Crystal, Space group, Functional, Remark, Result
In₂GaP₂Sb, "P3m1, No. 156", PET-MAD-S 1.6 (machine-learned potential), -, volume of the unit cell (6 atoms) 159.7 Å³; volume per atom 26.62 Å³
Pu-Sn compound PuSn₃, "Pm3̄m, No. 221", DFT-LDA, not the ground state, unit cell volume (4 atoms) 93.83 Å³; volume per atom 23.46 Å³